Simulation summary

Within self-consistent phonons (a learned potential corrected by PBEsol, on DFT's structure as the potential relaxed it when warm), LuLiO2 [Pnma] (temperature: 300) is found to have a vibrational entropy at 300 K by SCPH in a potential corrected to PBEsol of 79.6 J/(mol K) and a temperature from which it is stable by SCPH in a potential corrected to PBEsol of 0.0 K.